{"formula": "CsBePO4", "sg": "#62", "xc": "DFT-r2SCAN", "shortest P–O bond length [angstrom]": 1.52, "shortest Be–O bond length [angstrom]": 1.61, "shortest Cs–O bond length [angstrom]": 3.14}
{"formula": "Ag14InBi", "sg": "P4/mmm", "xc": "DFT-r2SCAN", "smallest silver–silver separation d_min [angstrom]": 2.86, "shortest Ag–In bond length [angstrom]": 2.98, "shortest Ag–Bi bond length [angstrom]": 3.00}